Computed values

formula	space group	system	functional	remark	maximum power factor divided by relaxation time at 300 K [×10¹⁰ W/(m K² s)]	maximum power factor divided by relaxation time at 600 K [×10¹⁰ W/(m K² s)]	maximum power factor divided by relaxation time at 900 K [×10¹⁰ W/(m K² s)]
BaAu2SnS4	I222	electrons	r²SCAN with spin–orbit coupling	The undoped crystal's own electrons and holes change the coefficient by 10 μV/K or more up to 10¹⁸ per cm³ at 900 K, and the second set's often at heavier doping and lower temperature too. Those values hang on the gap, and on giving electrons and holes the same relaxation time. r2SCAN usually makes a gap too narrow. HSE06 gives these bands a gap of 1.46 eV	4.1	7.8	12